GGA-PBEsol run on VSnO4 (Cmmm) finished: cell volume V = 131.3 Å³, number of formula units Z = 2
r²SCAN run on LuNi5 (P6/mmm) finished: cell volume V = 77.46 Å³, number of formula units Z = 1, volume per atom = 12.91 Å³
r²SCAN run on LaAu4ZnAl2 (R-3m) finished: cell volume V (hexagonal axes) = 462.7 Å³, number of formula units Z = 3
r²SCAN run on In2GaP3 (P3m1) finished: cell volume V = 143.5 Å³, number of atoms in the cell = 6
GGA-PBEsol run on Ni5B2 (C2/c) finished: cell volume V (28 atoms) = 251.7 Å³, volume per atom = 8.990 Å³
GGA-PBEsol run on P2-sodium cobalt oxide (P6_3/mmc) finished: cell volume V (Z = 2) = 74.58 Å³
HSE run on GaAlIn2PAs3 (Pmm2) finished: cell volume V = 199.0 Å³, number of formula units Z = 1
r²SCAN run on MoSb (P-6m2) finished: cell volume V (2 atoms) = 39.48 Å³